[r²SCAN+rVV10] monoclinic Sc₄SiTe₃ (space group P2/c): ratio of the second-largest to the largest principal plasma energy = 0.72, solar absorptivity of a planar surface = 61 %, −ε_1/ε_2 at 800 nm = 0.00, reflectance (800 nm) = 34 %, reflectance difference between polarizations at 800 nm = 6 points
[DFT-r2SCAN] full-Heusler Ni2HfSn (space group Fm-3m): ratio of the second-largest to the largest principal plasma energy = 1, solar absorptivity of a planar surface = 52 %, visible light transmittance of a film 200 nm thick = 0.00 %, −ε_1/ε_2 at 555 nm = 0.00, reflectance (555 nm) = 45 %, reflectance difference between polarizations at 555 nm = 0 points
[DFT-r2SCAN] orthorhombic Cs₂Au₃ (space group Immm): ratio of the second-largest to the largest principal plasma energy = 0.95, solar absorptivity of a planar surface = 62 %, −ε_1/ε_2 at 1550 nm = 1.30, reflectance (1550 nm) = 59 %, reflectance difference between polarizations at 1550 nm = 68 points
[DFT-r2SCAN] CoTi2NbS6 (space group R-3): ratio of the second-largest to the largest principal plasma energy = 1, solar absorptivity of a planar surface = 59 %, visible light transmittance of a film 10 nm thick = 46 %, −ε_1/ε_2 at 633 nm = 0.00, reflectance (633 nm) = 38 %, reflectance difference between polarizations at 633 nm = 9 points